Computed values

[HSE06] KBa2O6I (space group R-3), Sr substituting for K, 1 in 4: theoretical widest DOS gap near the Fermi level EF = 4.260 eV, theoretical gap between the highest occupied and lowest unoccupied levels = 0.000 eV
[r²SCAN] monoclinic Zr₂PaLi₃S₆ (space group C2/m): volume per atom = 18.6 Å3/atom
[HSE06] Mg2Cd3SeTe4 (space group R3m), +0.8% biaxial strain in the (10-10) plane: theoretical energy band gap = 1.42 eV
[r2SCAN shifted to the HSE06 gap] tetragonal HgPbK₂F₆ (space group P4mm): ordinary refractive index at 589 nm = 1.63, real part of the refractive index for E ∥ c at 589 nm = 1.62
[HSE06] NaMg3(CO3)4 (space group R32): theoretical energy band gap = 0.00 eV
[r²SCAN] cubic ZnRuMnNb (space group F-43m): CIELAB lightness = 80, redness (a*) = 2, b* = 1, C* (CIELAB color) = 3
[r2SCAN+rVV10 with HSE06 band edges] tetragonal InBi(001)/rhombohedral MgCN₂(01-12) interface (remark: this method failed a lab check: a barrier's change between two metals on one substrate): Ec − EF at the interface = 3.61 eV, EF − Ev at the interface = 1.42 eV
[HSE06 + spin-orbit coupling] monoclinic Ga₂Ca₃P₄ (space group C2/c): carrier concentration n = p in the undoped material at 900 K = 2.3e+15 per cm³
[HSE06] monoclinic AuNaKP (space group P2₁/m): theoretical energy band gap = 1.14 eV
[r2SCAN+rVV10] triclinic C₁₄H₂₆N₄O₁₀ (space group P-1): N 2p orbital occupancy per atom = 4.0, occupied N 2p band center relative to the valence band maximum = -7.09 eV
[r²SCAN] EuCuOSe (space group P4/nmm): bulk modulus B0 = 60 GPa
[CCSD(T) embedded in RPA+] Ga2O3, Ni migration by the interstitial mechanism, β-phase, charge +1, unpaired electrons: 1 (remark: The program warned of embedding_open_shell_cut; this method missed its lab check): migration barrier along [0 1 0] = 0.11 eV